CoSi (F4̄3m) | rSCAN | unit-cell volume: 129.5 Å³ | number of atoms in the cell: 8
K₂SiO₃ (P2₁/c) | rVV10 | unit-cell volume (72 atoms): 1208 Å³
TaBi₂ (Pnma) | DFT-PBEsol | unit-cell volume (12 atoms): 288.4 Å³
Cr₃Al (Pm3̄n) | SCAN | unit-cell volume: 93.18 Å³ | number of atoms in the cell: 8 | volume per atom: 11.65 Å³
Sr₄Au₄InAg₃ (P1) | PET-OMAD-S (machine-learned potential) | unit-cell volume (12 atoms): 294.2 Å³
CuPt-ordered In₂PAs | GFN1-xTB (tight binding) | unit-cell volume (hexagonal axes, 12 atoms): 326.9 Å³
Zr₂WC₂ (P4/mbm) | DFT-PBEsol | unit-cell volume (Z = 2): 126.8 Å³ | volume per atom: 12.68 Å³
Cd4As2Br3 (Pa-3) | DFT-PBE | unit-cell volume: 2168 Å³ | number of atoms in the cell: 72
Ba₄LaS₅ (I4/m) | r²SCAN+rVV10 | unit-cell volume (20 atoms): 614.4 Å³
In3B3N4As2 (Amm2) | r²SCAN+D3(BJ) | unit-cell volume: 396.2 Å³ | number of atoms in the cell: 24 | volume per atom: 16.51 Å³
In₆Sn (R3̄) | DFT (r2SCAN) | unit-cell volume (hexagonal axes): 565.1 Å³ | number of formula units Z: 3
Cs2CdGeCl6 (Fm-3m) | vdW-DF3-opt2 | unit-cell volume: 1157 Å³ | number of formula units Z: 4